Computed values

Formula  Space group  Functional  Result
ReNiSrO6  #5  r²SCAN+U  Curie temperature TC 2.3 K; TMF 5.4 K; θCW 5.4 K; total magnon bandwidth W_mag 5.3 meV; Dsw 4.7 meV Å²; A_exch 0.02 pJ/m
GaV2O6  Cm  r²SCAN+U  Curie temperature TC 15 K; TMF 38 K; θCW 38 K; total magnon bandwidth W_mag 33 meV
Cs2AcU3O12  R-3m  r²SCAN  Curie temperature TC 24 K; TMF 40 K; θCW 40 K; total magnon bandwidth W_mag 327 meV
RbK2C2O6  #166  r²SCAN  Curie temperature TC 34 K
VTaScO6  #102  r²SCAN+U  Curie temperature TC 5.1 K; TMF 7.2 K; θCW 7.2 K; total magnon bandwidth W_mag 7.6 meV; Dsw 12 meV Å²; A_exch 0.05 pJ/m
CrCd2LiF8  #65  r²SCAN+U  Curie temperature TC 0.67 K; TMF 1.8 K; θCW 1.8 K; total magnon bandwidth W_mag 0.78 meV; Dsw 0.29 meV Å²; A_exch 0.00 pJ/m
CsPtTeO6  P312  r²SCAN  Curie temperature TC 14 K; TMF 25 K; θCW 25 K
FeCrV2  #123  r²SCAN  Curie temperature TC 1820 K; TMF 2530 K; θCW -5830 K; total magnon bandwidth W_mag 869 meV